DFT results

r²SCAN predicts that orthorhombic Cu₂SiSeS₂ in Imm2 has a heat of formation of -0.49 eV/atom.